Simulation summary

Compound & Space group & experiment & Theory & Result \\
\hline
cubic HfCo4Ag & F-43m & - & r2SCAN & distance to the convex hull 90 meV atom⁻¹; E_coh 4.77 eV/atom; N(E_F) 1.01 per eV per atom; band-structure Sommerfeld coefficient γ_band 14.22 mJ/(mol K²); crystallographic density D_x 10.89 g/cm^3; formation energy E_f calculated with spin–orbit coupling (SOC) -0.083 eV/atom \\
hexagonal Ta2VFe3 & P63/mmc & - & r2SCAN & distance to the convex hull 0.0 meV atom⁻¹; E_coh 5.90 eV/atom; N(E_F) 0.57 per eV per atom; band-structure Sommerfeld coefficient γ_band 8.10 mJ/(mol K²); crystallographic density D_x 11.7 g/cm^3; formation energy E_f calculated with spin–orbit coupling (SOC) -0.142 eV/atom \\
rhombohedral La8PtSe4S3 & R-3m & - & r²SCAN+rVV10 & distance to the convex hull 10 meV atom⁻¹; E_coh 5.96 eV/atom; N(E_F) 0.52 per eV per atom; band-structure Sommerfeld coefficient γ_band 19.7 mJ/(mol K²); crystallographic density D_x 6.58 g/cm^3; formation energy E_f calculated with spin–orbit coupling (SOC) -2.205 eV/atom \\
La3Ti4O12 & Amm2 & - & r²SCAN+U & distance to the convex hull 35 meV atom⁻¹; N(E_F) 0.17 per eV per atom; band-structure Sommerfeld coefficient γ_band 7.8 mJ/(mol K²); crystallographic density D_x 5.62 g/cm^3 \\
tetragonal Sr2Au5Ga2 & P4/mmm & - & r2SCAN & distance to the convex hull 83 meV atom⁻¹; E_coh 3.50 eV/atom; N(E_F) 0.32 per eV per atom; band-structure Sommerfeld coefficient γ_band 6.84 mJ/(mol K²); crystallographic density D_x 11.02 g/cm^3; formation energy E_f calculated with spin–orbit coupling (SOC) -0.568 eV/atom \\
orthorhombic V2Ir3Pt & Cmmm & - & r2SCAN & distance to the convex hull 75 meV atom⁻¹; E_coh 6.59 eV/atom; N(E_F) 0.63 per eV per atom; band-structure Sommerfeld coefficient γ_band 8.88 mJ/(mol K²); crystallographic density D_x 17.29 g/cm^3; formation energy E_f calculated with spin–orbit coupling (SOC) -0.519 eV/atom \\
tetragonal La5Ir2AuIn2 & P4/mbm & - & r2SCAN & distance to the convex hull 59 meV atom⁻¹; E_coh 4.95 eV/atom; N(E_F) 0.61 per eV per atom; band-structure Sommerfeld coefficient γ_band 14.4 mJ/(mol K²); crystallographic density D_x 8.79 g/cm^3; formation energy E_f calculated with spin–orbit coupling (SOC) -0.726 eV/atom \\
monoclinic CuOsO4 & P2/c & - & r2SCAN & distance to the convex hull 16 meV atom⁻¹; E_coh 4.86 eV/atom; N(E_F) 0.31 per eV per atom; band-structure Sommerfeld coefficient γ_band 4.44 mJ/(mol K²); crystallographic density D_x 8.40 g/cm^3; formation energy E_f calculated with spin–orbit coupling (SOC) -0.969 eV/atom \\
Nb3Pt2N & P4132 & - & r2SCAN & distance to the convex hull 20 meV atom⁻¹; E_coh 6.81 eV/atom; N(E_F) 0.68 per eV per atom; band-structure Sommerfeld coefficient γ_band 9.66 mJ/(mol K²); crystallographic density D_x 13.07 g/cm^3; formation energy E_f calculated with spin–orbit coupling (SOC) -0.901 eV/atom \\
rhombohedral Sc8C3NSe3 & R-3m & - & r2SCAN & distance to the convex hull 34 meV atom⁻¹; E_coh 5.87 eV/atom; N(E_F) 0.34 per eV per atom; band-structure Sommerfeld coefficient γ_band 12.0 mJ/(mol K²); crystallographic density D_x 4.30 g/cm^3 \\
hexagonal Ti2SbN & P63/mmc & - & r2SCAN & distance to the convex hull 103 meV atom⁻¹; E_coh 5.33 eV/atom; N(E_F) 0.46 per eV per atom; band-structure Sommerfeld coefficient γ_band 4.40 mJ/(mol K²); crystallographic density D_x 6.63 g/cm^3; formation energy E_f calculated with spin–orbit coupling (SOC) -1.151 eV/atom \\
La3Pt2Ge3 & Cmcm & - & r2SCAN & distance to the convex hull 0.0 meV atom⁻¹; E_coh 5.50 eV/atom; N(E_F) 0.29 per eV per atom; band-structure Sommerfeld coefficient γ_band 5.52 mJ/(mol K²); crystallographic density D_x 8.85 g/cm^3; formation energy E_f calculated with spin–orbit coupling (SOC) -1.137 eV/atom \\
tetragonal Sc4Bi2N & I4/mmm & - & r2SCAN & distance to the convex hull 55 meV atom⁻¹; E_coh 4.73 eV/atom; N(E_F) 0.63 per eV per atom; band-structure Sommerfeld coefficient γ_band 10.29 mJ/(mol K²); crystallographic density D_x 6.86 g/cm^3; formation energy E_f calculated with spin–orbit coupling (SOC) -1.070 eV/atom \\
RbNa2Ge17 & Fd-3m & - & r2SCAN & distance to the convex hull 11 meV atom⁻¹; E_coh 3.50 eV/atom; N(E_F) 0.33 per eV per atom; band-structure Sommerfeld coefficient γ_band 15.4 mJ/(mol K²); crystallographic density D_x 4.84 g/cm^3 \\
Ce2Ni7-type La2Co7 & - & - & r2SCAN & distance to the convex hull 97 meV atom⁻¹; E_coh 4.48 eV/atom; N(E_F) 1.00 per eV per atom; band-structure Sommerfeld coefficient γ_band 21.15 mJ/(mol K²); crystallographic density D_x 8.27 g/cm^3 \\
monoclinic Cs3Tl2Te4 & C2/c & - & r²SCAN+rVV10 & distance to the convex hull 62 meV atom⁻¹; E_coh 2.68 eV/atom; N(E_F) 0.32 per eV per atom; band-structure Sommerfeld coefficient γ_band 6.84 mJ/(mol K²); crystallographic density D_x 5.13 g/cm^3; formation energy E_f calculated with spin–orbit coupling (SOC) -0.787 eV/atom \\
tetragonal NbRh4Zn3 & P4/mmm & - & r2SCAN & distance to the convex hull 0.0 meV atom⁻¹; E_coh 4.67 eV/atom; N(E_F) 0.24 per eV per atom; band-structure Sommerfeld coefficient γ_band 4.64 mJ/(mol K²); crystallographic density D_x 10.47 g/cm^3 \\
tetragonal Mg6RhPt & I4/mmm & - & r2SCAN & distance to the convex hull 75 meV atom⁻¹; E_coh 3.08 eV/atom; N(E_F) 0.33 per eV per atom; band-structure Sommerfeld coefficient γ_band 6.16 mJ/(mol K²); crystallographic density D_x 4.94 g/cm^3; formation energy E_f calculated with spin–orbit coupling (SOC) -0.396 eV/atom \\
Sc2ZnIn & P4/mmm & - & r2SCAN & distance to the convex hull 4 meV atom⁻¹; E_coh 3.46 eV/atom; N(E_F) 0.72 per eV per atom; band-structure Sommerfeld coefficient γ_band 6.76 mJ/(mol K²); crystallographic density D_x 5.52 g/cm^3 \\
Pd2AuZn & I4/mmm & - & r2SCAN & distance to the convex hull 41 meV atom⁻¹; E_coh 3.63 eV/atom; N(E_F) 0.24 per eV per atom; band-structure Sommerfeld coefficient γ_band 2.28 mJ/(mol K²); crystallographic density D_x 12.95 g/cm^3; formation energy E_f calculated with spin–orbit coupling (SOC) -0.363 eV/atom \\
rhombohedral Sr3Pt2 & R-3 & - & r2SCAN & distance to the convex hull 0.0 meV atom⁻¹; E_coh 4.16 eV/atom; N(E_F) 0.39 per eV per atom; band-structure Sommerfeld coefficient γ_band 4.65 mJ/(mol K²); crystallographic density D_x 7.29 g/cm^3; formation energy E_f calculated with spin–orbit coupling (SOC) -0.754 eV/atom \\
monoclinic ZrNbRu2Si2 & Pm & - & r2SCAN & distance to the convex hull 26 meV atom⁻¹; E_coh 6.51 eV/atom; N(E_F) 0.54 per eV per atom; band-structure Sommerfeld coefficient γ_band 7.68 mJ/(mol K²); crystallographic density D_x 8.02 g/cm^3 \\
monoclinic Pd2Ag8Au & C2/m & - & r2SCAN & distance to the convex hull 11 meV atom⁻¹; E_coh 3.21 eV/atom; N(E_F) 0.28 per eV per atom; band-structure Sommerfeld coefficient γ_band 7.2 mJ/(mol K²); crystallographic density D_x 11.43 g/cm^3; formation energy E_f calculated with spin–orbit coupling (SOC) -0.064 eV/atom \\
cubic VCoIrAl & F-43m & - & r2SCAN & distance to the convex hull 0.0 meV atom⁻¹; E_coh 5.70 eV/atom; N(E_F) 0.25 per eV per atom; band-structure Sommerfeld coefficient γ_band 2.36 mJ/(mol K²); crystallographic density D_x 10.56 g/cm^3; formation energy E_f calculated with spin–orbit coupling (SOC) -0.665 eV/atom \\
Co2Ge & Pnma & Co2Ge (hexagonal, P63/mmc): density = 8.91 g/cm³ (theoretical) & r2SCAN & distance to the convex hull 81 meV atom⁻¹; E_coh 4.43 eV/atom; N(E_F) 0.58 per eV per atom; band-structure Sommerfeld coefficient γ_band 4.08 mJ/(mol K²); crystallographic density D_x 9.30 g/cm^3 \\
Sc3Te2 & Pnma & - & r2SCAN & distance to the convex hull 2 meV atom⁻¹; E_coh 4.41 eV/atom; N(E_F) 0.42 per eV per atom; band-structure Sommerfeld coefficient γ_band 5.00 mJ/(mol K²); crystallographic density D_x 5.43 g/cm^3; formation energy E_f calculated with spin–orbit coupling (SOC) -1.080 eV/atom \\
SrLa2Pd4Ge4 & Immm & - & r2SCAN & distance to the convex hull 15 meV atom⁻¹; E_coh 4.67 eV/atom; N(E_F) 0.63 per eV per atom; band-structure Sommerfeld coefficient γ_band 16.5 mJ/(mol K²); crystallographic density D_x 7.57 g/cm^3 \\
monoclinic Hf5TaC6 & C2/m & - & r2SCAN & distance to the convex hull 0.0 meV atom⁻¹; E_coh 8.17 eV/atom; N(E_F) 0.15 per eV per atom; band-structure Sommerfeld coefficient γ_band 4.3 mJ/(mol K²); crystallographic density D_x 12.98 g/cm^3; formation energy E_f calculated with spin–orbit coupling (SOC) -1.049 eV/atom \\
Y6Sb2AsTe3 & C2/m & - & r²SCAN+rVV10 & distance to the convex hull 10 meV atom⁻¹; E_coh 5.12 eV/atom; N(E_F) 0.34 per eV per atom; band-structure Sommerfeld coefficient γ_band 9.6 mJ/(mol K²); crystallographic density D_x 6.00 g/cm^3; formation energy E_f calculated with spin–orbit coupling (SOC) -1.600 eV/atom \\
rhombohedral Sr2Rh3Sn & R-3m & - & r2SCAN & distance to the convex hull 0.0 meV atom⁻¹; E_coh 4.36 eV/atom; N(E_F) 0.55 per eV per atom; band-structure Sommerfeld coefficient γ_band 7.80 mJ/(mol K²); crystallographic density D_x 8.11 g/cm^3; formation energy E_f calculated with spin–orbit coupling (SOC) -0.498 eV/atom \\
monoclinic NaFeTc2O8 & C2/m & - & r²SCAN+U & distance to the convex hull 108 meV atom⁻¹; N(E_F) 0.29 per eV per atom; band-structure Sommerfeld coefficient γ_band 8.3 mJ/(mol K²); crystallographic density D_x 3.77 g/cm^3 \\
Cs2Yb2SbP & P4mm & - & r²SCAN+rVV10 & distance to the convex hull 93 meV atom⁻¹; E_coh 3.03 eV/atom; N(E_F) 0.17 per eV per atom; band-structure Sommerfeld coefficient γ_band 2.46 mJ/(mol K²); crystallographic density D_x 5.67 g/cm^3; formation energy E_f calculated with spin–orbit coupling (SOC) -0.943 eV/atom \\